DFT results

At the r²SCAN with HSE06 band edges level, a Ni dopant on a Nb site (Ni_Nb) in foordite SnNb2O6 shows a triple acceptor level (2−/3−) below E_c of 2.15 eV.